* Ba1 Bi1 La1 Ni1 O6 in P1, T = 300 K: r2SCAN+U frequency below which heat is carried in 100 nm grains (50%) 59 cm-1, frequency below which heat is carried in 100 nm grains (90%) 202 cm-1